First-principles data

KMn4AsTe3 (space group Cmcm) was studied in r2SCAN+rVV10, where its total magnetic moment equals 0.00 μB per formula unit. Lu2MgO4 (space group Fd-3m) was studied in r2SCAN, where its total magnetic moment equals 0.00 μB per formula unit. Within r2SCAN, Zr3CdO (space group Cmcm) is found to have a total magnetic moment of 0.00 μB per formula unit. SmAu4Al8 (space group I4/mmm) was studied in r2SCAN (remark: 4f moments left out), where its total magnetic moment equals 0.00 μB per formula unit.